DFT results

LiGaO2 in Pna21; DD-RSH-CAM with spin-orbit coupling; calculated DD-RSH-CAM direct–fundamental gap difference Eg,dir − Eg 0.00 eV